DFT results

Within r2SCAN+rVV10 with dielectric-dependent hybrid r2SCAN band edges, ZnSnAs$_2$ (110) covered by CdGeAs$_2$ (110) (remark: not checked against measurements) is found to have a valence-band offset (CdGeAs$_2$ minus ZnSnAs$_2$) of -0.05 eV and a conduction-band offset (CdGeAs$_2$ minus ZnSnAs$_2$) of -0.22 eV. Ti8CoSb2 in C2/m was studied in r²SCAN, where its total magnetic moment per atom equals 0.00 μB per atom.